Formula & Symmetry & Theory & Remark & Total spin moment per formula unit [μB] \\
\hline
Zr2Al & I4/mcm & r2SCAN & - & 0.00 \\
Co2SiGe & P4/mmm & PBEsol & another spin order may be lower & 1.15 \\
Sc2Co2Sn & C2/c & r2SCAN & - & 0.00 \\
K7Ba4Bi5 & I-4 & r2SCAN & - & 0.00 \\